Simulation summary

phonons alone in PBEsol, at 300 K gives the magnesium lead hydride MgPb₂H (P4/nmm, No. 129) a mean free path of electrons at 300 K of 4.3 nm.

phonons alone in PBEsol, at 300 K predicts that B2 PtSc has a mean free path of electrons at 300 K of 4.2 nm.

phonons alone in PBEsol, at 300 K predicts that the Ti-W-Re compound TiWRe₂ (Fm3̄m, No. 225) has a mean free path of electrons at 300 K of 22.4 nm.

phonons alone in r2SCAN, at 300 K predicts that PtTl2 (Fm-3m) has a mean free path of electrons at 300 K of 12.3 nm.

phonons alone in PBEsol, at 300 K predicts that the Li-Mg-Rh-Zn compound LiMgRh₃Zn (P6̄, No. 174) has a mean free path of electrons at 300 K of 12.5 nm.

phonons alone in PBEsol, at 300 K gives the Li-Rh-Sn compound LiRh₂Sn (Fm3̄m, No. 225) a mean free path of electrons at 300 K of 31.4 nm.

phonons alone in PBEsol, at 300 K gives the Y-Ag compound YAg₂ (I4/mmm, No. 139) a mean free path of electrons at 300 K of 16.1 nm.

phonons alone in PBEsol, at 300 K gives the Ac-In compound AcIn (Pm3̄m, No. 221) a mean free path of electrons at 300 K of 6.0 nm.

phonons alone in PBEsol, at 300 K gives the protactinium nickel silicide Pa₂NiSi₃ (P6̄m2, No. 187) a mean free path of electrons at 300 K of 7.5 nm.

phonons alone in PBEsol, at 300 K predicts that SrRh2GeSi (I4mm) has a mean free path of electrons at 300 K of 14.1 nm.

phonons alone in PBEsol, at 300 K predicts that the thorium aluminum silicide Th₃Al₃Si (Imm2, No. 44) has a mean free path of electrons at 300 K of 5.3 nm.

phonons alone in PBEsol, at 300 K gives the nickel zirconium antimonide Ni₂ZrSb (P6₃/mmc, No. 194) a mean free path of electrons at 300 K of 4.3 nm.

phonons alone in r2SCAN, at 300 K gives Heusler Pd₂SnY a mean free path of electrons at 300 K of 2.3 nm.

phonons alone in PBEsol, at 300 K predicts that NaY2Po3 (P-3m1) has a mean free path of electrons at 300 K of 4.9 nm.

phonons alone in r2SCAN, at 300 K gives A15 IrNb₃ a mean free path of electrons at 300 K of 5.4 nm.

phonons alone in PBEsol, at 300 K gives copper diselenide (R3̄m, No. 166) a mean free path of electrons at 300 K of 5.6 nm.

phonons alone in PBEsol, at 300 K predicts that the Cs-Ga-Sn compound Cs₃Ga₈Sn (I4̄m2, No. 119) has a mean free path of electrons at 300 K of 2.7 nm.

phonons alone in PBEsol, at 300 K predicts that the Cs-Na-Hg compound CsNaHg₄ (P6/mmm, No. 191) has a mean free path of electrons at 300 K of 5.1 nm.

phonons alone in PBEsol, at 300 K gives Ru4CuGa3 (Im-3m) a mean free path of electrons at 300 K of 5.4 nm.

phonons alone in PBEsol, at 300 K gives the Hf-Ag compound HfAg (P4/nmm, No. 129) a mean free path of electrons at 300 K of 9.4 nm.

phonons alone in PBEsol, at 300 K predicts that the Lu-Co-Al compound LuCoAl₅ (P4/mmm, No. 123) has a mean free path of electrons at 300 K of 16.9 nm.

phonons alone in PBEsol, at 300 K predicts that the La-Ga-Al compound LaGa₂Al₂ (I4/mmm, No. 139) has a mean free path of electrons at 300 K of 7.6 nm.

phonons alone in PBEsol, at 300 K predicts that B₂OTi₂ (R3̄m, No. 166) has a mean free path of electrons at 300 K of 10.1 nm.

phonons alone in PBEsol, at 300 K predicts that the thorium magnesium germanide ThMgGe (I4/mmm, No. 139) has a mean free path of electrons at 300 K of 12.4 nm.